black phosphorus (P) (space group Cmce) was studied in DFT-PBE, where its volume of the conventional unit cell (8 atoms) equals 170.7 Å³.
Within MACE-MPA-0+D3(BJ) (machine-learned potential), Ga7AlTe3Se5 (space group P3m1, #156) is found to have a volume of the conventional unit cell of 421.6 Å³ and a number of formula units Z of 1.